Calculated properties

Co2GeSi (space group P21/m) | PBEsol | volume of the conventional unit cell 95.98 Å³ | number of formula units Z 2
orthorhombic CaCl2 (space group Pnnm) | PET-OMAD-S (machine-learned potential) | volume of the conventional unit cell 166.0 Å³ | number of atoms in the cell 6 | volume per atom 27.67 Å³
Bi3SbS6 (space group P21/m) | r2SCAN+rVV10 | volume of the conventional unit cell 516.2 Å³ | number of formula units Z 2 | volume per atom 25.81 Å³
TaTiSi2 (space group P-6m2) | rev-vdW-DF2 | volume of the conventional unit cell (4 atoms) 61.74 Å³
Na2PS3 (space group C2/m) | PBEsol | volume of the conventional unit cell 539.8 Å³ | number of formula units Z 4
HfZrO4 (space group Pmmn) | SevenNet-0 (machine-learned potential) | volume of the conventional unit cell 138.1 Å³ | number of atoms in the cell 12 | volume per atom 11.51 Å³
Zn3AuPt2 (space group P4/mmm) | OFR2 | volume of the conventional unit cell 87.06 Å³ | number of formula units Z 1
FeCuLuBaO5 (space group P4mm) | r2SCAN+U | volume of the conventional unit cell (9 atoms) 114.4 Å³ | volume per atom 12.71 Å³
Pd2SrGeP (space group I4mm) | r²SCAN | volume of the conventional unit cell (Z = 2) 187.0 Å³
indium zinc sulfide (ZnIn2S4) (space group P21/m) | r2SCAN+rVV10 | volume of the conventional unit cell 320.0 Å³ | number of atoms in the cell 14 | volume per atom 22.86 Å³
Ru4Nb4CN3 (space group I4mm) | r2SCAN+SOC | volume of the conventional unit cell (24 atoms) 289.0 Å³
TaZr2SiC4 (space group P3m1) | r²SCAN | volume of the conventional unit cell 114.4 Å³ | number of atoms in the cell 8
Al5Rh4Ni (space group P4/mmm) | r²SCAN | volume of the conventional unit cell 129.3 Å³ | number of atoms in the cell 10 | volume per atom 12.93 Å³
InNi2AuSb (space group P3m1) | r²SCAN | volume of the conventional unit cell (5 atoms) 84.93 Å³
Rh2Co (space group Immm) | r²SCAN | volume of the conventional unit cell 79.20 Å³ | number of atoms in the cell 6 | volume per atom 13.20 Å³
ScTa (space group P-3m1) | PBE+D3(BJ)-ATM+SOC | volume of the conventional unit cell 79.98 Å³ | number of atoms in the cell 4